{"compound": "AgAuSn4", "space_group": "No. 119", "method": "r²SCAN", "DOS at the Fermi level (SOC included) [per eV per atom]": 0.45}
{"compound": "Ta7Ge", "space_group": "No. 139", "method": "PET-OMat-S (machine-learned potential)", "polycrystalline shear modulus in the Voigt-Reuss-Hill approximation [GPa]": 47.51, "Hill-averaged Young's modulus [GPa]": 130.8, "second-order elastic constant C11 [GPa]": 258.0, "second-order elastic constant C12 [GPa]": 122.6, "second-order elastic constant C13 [GPa]": 152.9, "second-order elastic constant C33 [GPa]": 212.8}
{"compound": "PdGeSi", "space_group": "No. 129", "method": "r²SCAN", "V/N [Å^3/atom]": 17}
{"compound": "C18H9Cl3FeI2", "space_group": "P-1", "method": "r²SCAN+rVV10", "energy above the convex hull [meV per atom]": 361, "cohesive energy Ec [eV per atom]": 5.07, "ρ [g cm⁻³]": 2.40, "spin-orbit-corrected formation energy per atom [eV per atom]": 0.134}
{"compound": "CsBiMoO5", "space_group": "P2/c", "method": "r²SCAN", "net spin moment [Bohr magnetons per atom]": 0.0}
{"compound": "Li3NbO4", "space_group": "I-43m", "system": "interstitial Nb", "method": "HSE06", "trap level Et − Ev (+5/+4) [eV]": 2.86, "trap depth Ec − Et (+5/+4) [eV]": 2.78, "trap level Et − Ev (+3/+2) [eV]": 3.76, "trap depth Ec − Et (+3/+2) [eV]": 1.88}
{"compound": "Fe3Al2Si", "space_group": "No. 194", "method": "r²SCAN", "avg. Bader vol. (Fe) [Å3]": 14.2, "avg. Bader vol. (Al) [Å3]": 8.5, "avg. Bader vol. (Si) [Å3]": 15.3}
{"compound": "La3ZnGaSe7", "space_group": "P63", "system": "Se vacancy, site 6c at 0.09 0.57 0.73, in the growth that favours it most", "method": "r²SCAN+rVV10 with HSE06 band edges", "remark": "further charges may be stable", "midgap formation energy [eV]": 1.76}
{"compound": "PdSb on top of Si(110)", "method": "r²SCAN", "interfacial energy per unit area (γ_int) [J/m2]": 0.53}
{"compound": "Gd2OS2", "space_group": "No. 14", "method": "r²SCAN", "bulk-to-shear modulus ratio": 2.11, "vl [km/s]": 4.81, "shear wave velocity [km/s]": 2.59, "vm [km/s]": 2.89, "θD [K]": 317, "amorphous limit of the lattice thermal conductivity [W/(m K)]": 0.75}
{"compound": "Ni4Pt5", "space_group": "No. 139", "method": "r²SCAN", "DOS at the Fermi level (SOC included) [per eV per atom]": 1.23, "atomisation energy per atom including spin-orbit effects [eV per atom]": 4.97}
{"compound": "LaMg9Pt2", "space_group": "I41/amd", "method": "r²SCAN", "avg. Bader vol. (La) [Å3]": 29.8, "avg. Bader vol. (Mg) [Å3]": 11.2, "avg. Bader vol. (Pt) [Å3]": 57.3}